Simulation summary

Formula	Space group	Functional	Result
Fe3Li5O8	Cmm2, #35	r²SCAN+U	conventional cell volume 338.6 Å³; number of formula units Z 2; volume per atom 10.58 Å³
AgLi7O4	R-3m	PBEsol	conventional cell volume (hexagonal axes) 450.6 Å³; number of formula units Z 3
InAlSe2	Cm, #8	MACE-MPA-0 (machine-learned potential)	conventional cell volume (8 atoms) 198.3 Å³; volume per atom 24.79 Å³
InGeSi	P-3m1	r2SCAN	conventional cell volume 1843 Å³; number of formula units Z 26